Calculated properties

* rhombohedral barium nickel boride Ba3Ni7B2 (R-3m): DFT (r2SCAN) ρλ along the worst axis 35.5 ×10⁻¹⁶ Ω m²
* tetragonal strontium rhodium iridium antimonide Sr2Rh3IrSb4 (P-4m2): DFT (r2SCAN) ρλ along the worst axis 63.3 ×10⁻¹⁶ Ω m²
* Sr3Co2RuO9 (P1): r²SCAN+U ρλ along the worst axis 123 ×10⁻¹⁶ Ω m², current spin polarization 100 %
* triclinic In4Sn4Bi3 intermetallic (P-1): r²SCAN+rVV10 ρλ along the worst axis 11.5 ×10⁻¹⁶ Ω m²